First-principles data

Formula & Symmetry & System & Theory & Remark & Result \\
\hline
Y$_2$CaTe$_2$Se$_2$ & P2/m, No. 10 & - & r²SCAN+rVV10 & - & mean atomic volume 31.2 A^3/atom \\
VMnCa$_2$O$_6$ & P2$_1$/m, No. 11 & - & r²SCAN+U & - & theoretical smallest valence-to-conduction band separation at the same k-point 1.00 eV \\
AIS & Pna2$_1$, No. 33 & Ag-on-In antisite ($\mathrm{Ag_{In}}$), growth conditions most conducive to defect formation & r²SCAN with HSE06 band edges & - & E$_{form}$ (E$_F$ at midgap) 1.09 eV \\
tritin octafluoride & P2$_1$/c, No. 14 & - & r²SCAN+rVV10 and r²SCAN & - & α$_e$ 4.55; polaron binding energy E$_{pol}$ (electron) 184 meV; polaron effective mass m*$_p$ (electron) 2.5 mₑ; hole Fröhlich coupling constant 8.80; effective longitudinal optical phonon frequency 38 meV \\
Ba$_6$PTe$_2$Br$_3$ & C2/m, No. 12 & - & r²SCAN+rVV10 & - & Ba 5p orbital occupancy per atom 5.9; band center ε_5p − E$_F$ of occupied Ba states -14.89 eV; P 3p orbital occupancy per atom 5.0; band center ε_3p − E$_F$ of occupied P states -2.30 eV; Te 5s orbital occupancy per atom 1.8; band center ε_5s − E$_F$ of occupied Te states -11.79 eV \\
Bi2O2Se & I4/mmm & Se 3d5/2 core level & HSE06 & - & binding energy E$_B$ (E$_{VBM}$ = 0) 51.43 eV \\
monolayer HfS2 on ZrTe2 & - & - & r²SCAN+rVV10 & - & work of separation without relaxation 0.233 J/m^2; height of the monolayer above the substrate surface 3.47 Å; contact work function 5.03 eV; vacuum level shift on adding the 2D layer 0.149 eV \\
Al$_3$Pt$_4$La & R$\bar{3}$m, No. 166 & (11$\bar{2}$0) in-plane biaxial strain of +2.25%, no out-of-plane cell relaxation & HSE06 & - & lowest ω$_{opt}$(Γ) (< 0 if imaginary) 59.90 cm^-1 \\
ScNb2Mn3 & P4/mmm & at 2 GPa & r²SCAN & doubtful: the cells may be in different spin or electronic states, so their differences needn't come from the stated change & volumetric change -1.422 % \\
Fe$_2$Ti$_3$ & P4/mmm, No. 123 & - & r²SCAN & - & Im ε$_{inter}$ at ħω = 0.5 eV 44; Im ε$_{inter}$ at ħω = 0.75 eV 41; Im ε$_{inter}$ at ħω = 1 eV 30; Im ε$_{inter}$ at ħω = 1.25 eV 24; Im ε$_{inter}$ at ħω = 1.5 eV 26; Im ε$_{inter}$ at ħω = 2 eV 32 \\
Al$_2$Cu$_3$La & P6/mmm, No. 191 & - & GAM & - & lowest ω$_{opt}$(Γ) (< 0 if imaginary) 60.81 cm^-1 \\
CdMg3TeSSe2 & Amm2 & - & LDA & - & theoretical minimum vertical band gap 1.050 eV \\
Pt$_4$Y$_3$Ge$_{13}$ & R3c, No. 161 & - & r²SCAN & - & heat of formation -0.52 eV/atom \\
RuPS(010) slab & P2$_1$/c, No. 14 & outermost layer PS, subsurface 2 Ru, from the bulk band edges & HSE06 & - & E$_{vac}$ − E$_{VBM}$ 5.72 eV \\
AuCu$_2$Sc$_3$ & P4/mmm, No. 123 & - & r²SCAN & - & unscreened Drude ħω_p 5.11 eV; smallest principal Drude plasma energy ħω_p 4.47 eV; energy of the lowest plasmon mode 12.53 eV; negative of the ratio of the real to the imaginary part of the permittivity at 633 nm 0.50; solar absorptivity of the opaque material 40 %; visible transmittance T$_{vis}$ at a film thickness of 10 nm 56 % \\
Cu$_2$Ca$_2$Li & Cmmm, No. 65 & - & r²SCAN+rVV10 & - & ρ$_{calc}$ 3.02 g/cm³; E$_{hull}$ (compound itself excluded from the hull) 26 meV/atom; cohesive energy per atom 2.90 eV/atom; DOS(E$_F$) 0.53 per eV per atom \\
zinc silicon nitride & R$\bar{3}$m, No. 166 & - & PET-OMAD-S (machine-learned potential) & without LO-TO splitting & highest-frequency Γ mode without LO–TO splitting 1187 cm^-1 \\
GaPdLaCa & F$\bar{4}$3m, No. 216 & - & r²SCAN & - & Im ε$_{inter}$ at ħω = 0.5 eV 55; Im ε$_{inter}$ at ħω = 0.75 eV 18; Im ε$_{inter}$ at ħω = 1 eV 14; Im ε$_{inter}$ at ħω = 1.25 eV 11; Im ε$_{inter}$ at ħω = 1.5 eV 9.7; Im ε$_{inter}$ at ħω = 2 eV 13 \\
AgLiPo & F$\bar{4}$3m, No. 216 & - & r²SCAN+rVV10 & - & mean atomic volume 25.6 A^3/atom \\
Cd$_2$CuAgF$_8$ & P$\bar{1}$, No. 2 & - & HSE06 & - & largest magnitude of the magnetisation integrated over one Cu-centred atomic sphere 0.81 μ_B; largest magnitude of the magnetisation integrated over one Ag-centred atomic sphere 0.63 μ_B \\
In$_2$Pt$_3$Sb & Cmcm, No. 63 & - & r²SCAN & - & mean atomic volume 20.4 A^3/atom \\
YGeSi & Cmcm, No. 63 & - & r²SCAN & - & V$_{zz}$(Y) -1.68 ×10²¹ V/m²; Y quadrupolar asymmetry parameter η$_Q$ 0.42; V$_{zz}$(Ge) -16.5 ×10²¹ V/m²; Ge quadrupolar asymmetry parameter η$_Q$ 0.09; Ge NQCC (absolute value) 78.3 MHz; highest pure quadrupole resonance frequency of germanium 13.0 MHz \\
Ni$_{15}$Mg$_2$La$_2$ & R$\bar{3}$m, No. 166 & - & r²SCAN & - & heat of formation -0.15 eV/atom \\
ZnBa$_2$AsN(001) slab & P2$_1$/m, No. 11 & outermost layer Ba, subsurface As, from the bulk band edges & HSE06 & - & conduction band minimum below the vacuum level 1.30 eV \\
L12 SnPd$_3$ & Pm$\bar{3}$m, No. 221 & Sb substitutional on Pd ($\mathrm{Sb_{Pd}}$), substituted fraction x = 1/24 & MACE-MPA-0 (machine-learned potential) & - & substitutional energy 0.87 eV \\
Pb$_7$Si & R3m, No. 160 & - & PBEsol & - & lowest ω$_{opt}$(Γ) (< 0 if imaginary) 13.93 cm^-1 \\
HgHf$_3$C(100) slab & Cmcm, No. 63 & slab: large & r²SCAN & - & ΔE_H* (r2SCAN) -1.33 eV \\
ZnCoY$_6$ & I4/mmm, No. 139 & - & r²SCAN & - & ⟨q$_{Bader}$⟩(Y) 0.64 e; ⟨q$_{Bader}$⟩(Co) -1.99 e; ⟨q$_{Bader}$⟩(Zn) -1.85 e \\
ZnPt$_4$Y$_2$Ge$_3$ & P$\bar{4}$m2, No. 115 & - & r²SCAN & - & spectral width of the indefinite-permittivity range 0.00 eV; mean ε2 over 800–2500 nm (interband only, no Drude term) 31 \\
LiSiB & F$\bar{4}$3m, No. 216 & - & r²SCAN shifted to the HSE06 gap & - & direct absorption coefficient at 589 nm 0.00 per μm; limiting efficiency of a 0.5-micrometre-thick solar cell based on the direct absorption spectrum 0.3 % \\
ZnCa$_2$NAs & P2$_1$/m, No. 11 & - & r²SCAN & - & lowest ω$_{opt}$(Γ) (< 0 if imaginary) 72.28 cm^-1; Tr(κ$_L$)/3 at 300 K 4.131 W m⁻¹ K⁻¹; mean κ$_{lat}$ of the monoisotopic crystal at T = 300 K 4.178 W m⁻¹ K⁻¹ \\
silver antimony selenide & R$\bar{3}$m, No. 166 & - & r²SCAN & - & N(E$_F$) with SOC 0.009 per eV per atom \\